[MACE-MPA-0 (machine-learned potential)] monoclinic Cd₃ZnSe₃Te [Cm]: bulk modulus = 41 GPa
[r2SCAN] monoclinic Ca₃Mg₇Pt₄ [C2/m]: bulk modulus = 64 GPa